Computed values

DFT-r2SCAN predicts that WV$_{2}$C (#63) has a unit cell volume (Z = 4) of 180.9 Å³ and a volume per atom of 11.31 Å³.
DFT-PBEsol predicts that IrRu$_{3}$ (#194) has a unit cell volume of 107.9 Å³ and a number of formula units Z of 2.
PET-OMat-S+D3(BJ) (machine-learned potential) gives Sn4SSe7 (Cm) a volume of the conventional unit cell (24 atoms) of 609.5 Å³.
DFT-PBEsol predicts that In$_{7}$AlSb$_{8}$ (#38) has a cell volume of 1086 Å³ and a number of formula units Z of 2.
DFT (LDA) gives CaMgSn (#129) a conventional cell volume of 154.4 Å³ and a number of formula units Z of 2.
DFT-r2SCAN predicts that SrMg$_{2}$Hg$_{2}$ (#139) has a unit-cell volume of 263.3 Å³ and a number of atoms in the cell of 10.
MACE-MPA-0 (machine-learned potential) gives Hf$_{3}$Cu$_{2}$Al$_{7}$ (#166) a unit cell volume (hexagonal axes, Z = 3) of 587.6 Å³ and a volume per atom of 16.32 Å³.
r2SCAN+U gives CoMn(TeO3)2 (Cm) a volume of the unit cell of 309.6 Å³, a number of formula units Z of 2 and a volume per atom of 15.48 Å³.
DFT-PBE gives NiAs-type PtPb a unit cell volume (4 atoms) of 92.33 Å³ and a volume per atom of 23.08 Å³.
DFT (LDA) gives B1 HgTe a conventional cell volume of 211.8 Å³ and a number of formula units Z of 4.
MACE-MPA-0+D3(BJ) (machine-learned potential) predicts that Y2TaNbO8 (P2) has a cell volume V (12 atoms) of 149.4 Å³ and a volume per atom of 12.45 Å³.
PW91 predicts that Sr$_{6}$AlInN$_{6}$ (#174) has a cell volume V of 283.6 Å³, a number of formula units Z of 1 and a volume per atom of 20.26 Å³.
MACE-MPA-0 (machine-learned potential) gives Pb$_{3}$Cd$_{3}$STe$_{5}$ (#47) a volume of the conventional unit cell of 375.4 Å³, a number of formula units Z of 1 and a volume per atom of 31.28 Å³.
DFT-r2SCAN predicts that YSc$_{4}$AlN$_{6}$ (#12) has a unit cell volume (Z = 2) of 276.9 Å³.
DFT-r2SCAN predicts that ScCoBC (#26) has a unit cell volume (24 atoms) of 264.6 Å³ and a volume per atom of 11.02 Å³.
DFT-PBEsol gives Ru$_{8}$GaGe$_{2}$ (#71) a unit cell volume (22 atoms) of 303.6 Å³ and a volume per atom of 13.80 Å³.